DFT results

[r2SCAN+rVV10] In₂Se (space group Pnnm, orthorhombic): cell volume V (Z = 8) = 666.7 Å³
[r2SCAN meta-GGA] Tl₂La₄Ag₄Te₉ (space group C2/m, monoclinic): volume of the conventional unit cell (Z = 2) = 1271 Å³, volume per atom = 33.45 Å³
[r2SCAN meta-GGA] InAl3N4 (space group Pm): conventional cell volume = 369.3 Å³, number of formula units Z = 4
[MEAM (force field)] Si₃C (space group P4̄m2, tetragonal): volume of the unit cell = 60.98 Å³, number of formula units Z = 1, volume per atom = 15.25 Å³
[DFT (PBEsol)] CaLaAg2 (space group Fm-3m): volume of the unit cell = 404.4 Å³, number of formula units Z = 4, volume per atom = 25.28 Å³
[r2SCAN+D4] NaHF₂ (space group R3̄m, rhombohedral): unit cell volume (hexagonal axes, Z = 3) = 138.4 Å³, volume per atom = 11.53 Å³
[r2SCAN meta-GGA] Sc₃GeS₂ (space group P3̄m1, trigonal): cell volume V (6 atoms) = 113.5 Å³
[DFT (PBEsol)] MgCoO₂ (space group Pmc2₁, orthorhombic): unit cell volume = 92.45 Å³, number of atoms in the cell = 8
[r2SCAN meta-GGA] Ca2Pd4GaSn3 (space group P-4m2): volume of the conventional unit cell (10 atoms) = 214.3 Å³
[Hartree-Fock] KIrF6 (space group R-3m): volume of the unit cell (hexagonal axes, 24 atoms) = 408.4 Å³
[r2SCAN+D4] Si(SO₄)₂ (space group R3̄, rhombohedral): volume of the unit cell (hexagonal axes, Z = 3) = 371.6 Å³
[r2SCAN+SOC] CaZn2SnSi (space group I-4m2): conventional cell volume = 206.4 Å³, number of formula units Z = 2
[r2SCAN meta-GGA] Y₂MgCo₄Zn (space group Pmm2, orthorhombic): unit cell volume = 138.0 Å³, number of formula units Z = 1
[r2SCAN meta-GGA] La₈Co₄Ag (space group C2/m, monoclinic): volume of the unit cell (Z = 2) = 765.7 Å³, volume per atom = 29.45 Å³
[DFT (PBEsol)] In3AlO6 (space group R3): cell volume V (hexagonal axes, 30 atoms) = 346.3 Å³
[DFT (PBE)] KIrS2 (space group R-3m): unit cell volume (hexagonal axes, Z = 3) = 244.3 Å³, volume per atom = 20.36 Å³
[r2SCAN+rVV10] KPt2S3 (space group R-3m): conventional cell volume (hexagonal axes, Z = 6) = 810.0 Å³
[r2SCAN meta-GGA] Ge₁₁C (space group P3m1, trigonal): volume of the conventional unit cell = 253.1 Å³, number of formula units Z = 1
[PET-MAD-S 1.6+D3(BJ) (machine-learned potential)] ordered Sn₀.₅Ge₀.₅O₂ (space group Pnc2, orthorhombic): cell volume (12 atoms) = 125.1 Å³, volume per atom = 10.42 Å³
[RPBE] ZnPb3 (space group Pm-3m): conventional cell volume (4 atoms) = 120.6 Å³
[r2SCAN meta-GGA] stannite-type Cu₂CdSnTe₄: unit cell volume (Z = 2) = 484.0 Å³
[GFN1-xTB (tight binding)] ZrTi₃S₈ (space group R3̄m, rhombohedral): volume of the unit cell (hexagonal axes) = 708.1 Å³, number of formula units Z = 3, volume per atom = 19.67 Å³
[r2SCAN meta-GGA] SbScO3 (space group R3m): cell volume (hexagonal axes, Z = 3) = 222.9 Å³, volume per atom = 14.86 Å³
[PBE+D3(BJ)] AsCl5 (space group P21/c) (remark: doubtful): conventional cell volume = 714.5 Å³, number of atoms in the cell = 24, volume per atom = 29.77 Å³